First-principles data

C$_{15}$H$_{13}$Cl$_3$N$_4$O$_3$S (space group P$\bar{1}$, no. 2) by r2SCAN+rVV10 -> C–Cl nearest-neighbor distance 1.73 Å
Rb2Tl2CdBr6 (space group C2/m) by r2SCAN+rVV10 -> mean atomic volume 36.7 Å^3/atom
La$_{16}$Ni$_7$GaO$_{24}$F$_{16}$ (space group P$\bar{1}$, no. 2) by r2SCAN+U -> bulk elastic modulus 104 GPa
Ba4Pd3Si (space group Pmm2) by r²SCAN -> C11 53.8 GPa, C12 22.9 GPa, C13 20.2 GPa, C22 51.4 GPa, C23 27.2 GPa, C33 28.0 GPa
Ca-Pt-Cu compound Ca$_3$Pt$_2$Cu (space group Pnma, no. 62), (101)-oriented surface by r²SCAN -> specific surface energy 0.72 J m-2
GaCr$_5$Se$_8$ (gallium chromium selenide) (space group F$\bar{4}$3m, no. 216), calculated at 600 K by r²SCAN -> median mean free path Λ of thermal energy carriers 45 nm, median group velocity v$_g$ of the heat carriers 2.3 km/s, median lifetime of heat-carrying phonons 16 ps
NbSe4 (space group P4/mcc) by r2SCAN+DMFT at 600 K with a fixed double counting, paramagnetic -> calculated paramagnetic-phase band gap from dynamical mean-field theory 0.0 eV, correlation-induced mass enhancement calculated with DMFT 1.06, instantaneous local moment (DFT+DMFT) 1.651 μB, DMFT persistent local moment 0.08 μB
low-temperature 4H-SrMnO$_3$ by r2SCAN+U -> EFG V$_{zz}$ (Mn) -0.75 ×10²¹ V/m², EFG asymmetry parameter η at the Mn site 0.28, Mn quadrupolar coupling constant C$_Q$ (absolute value) 6.00 MHz, maximum manganese nuclear quadrupole resonance (NQR) frequency 1.77 MHz
ordered Sn$_{0.5}$Ge$_{0.5}$Te (space group Pm, no. 6) by r²SCAN (remark: doubtful: it includes the strain energy of another functional's geometry) -> formation energy referenced to the P3m1 phases of GeTe and SnTe 8.072 meV/atom
L12 TmTl$_3$ by r²SCAN -> C11 69.6 GPa, C12 48.8 GPa, C44 19.8 GPa
Lu$_3$BiO$_3$ (lutetium bismuth oxide) (space group C2/m, no. 12) by r²SCAN -> centroid of the phonon DOS 231 cm⁻¹, T$_D$ derived from the average phonon frequency 442 K, widest phononic band gap 27 cm⁻¹, zero-point energy 42.9 meV/atom, specific heat at constant volume at 298 K 0.195 kJ/(kg K)
MgTiNi$_2$Sb$_2$ (magnesium titanium nickel antimonide) (space group I$\bar{4}$2d, no. 122), conduction electrons by r2SCAN+SOC (remark: The undoped crystal's own electrons and holes change the coefficient by 10 μV/K or more up to 10¹⁹ per cm³ at 600 K and up to 10²⁰ at 900 K, and the second set's often at heavier doping and lower temperature too. Those values, of which some even have their sign reversed, hang on the gap, and on giving electrons and holes the same relaxation time. HSE06 gives these bands a gap of 0.54 eV) -> thermopower at 900 K for a doping level of 1e+18 cm⁻³ 73 μV/K, thermopower at 900 K for a doping level of 1e+19 cm⁻³ -14 μV/K, thermopower at 900 K for a doping level of 1e+20 cm⁻³ -300 μV/K, thermopower at 900 K for a doping level of 1e+21 cm⁻³ -169 μV/K